Within MACE-MPA-0 (machine-learned potential), monoclinic Cs₂GaScO₄ in P2/m is found to have a unit cell volume of 128.3 Å³, a number of formula units Z of 1 and a volume per atom of 16.04 Å³.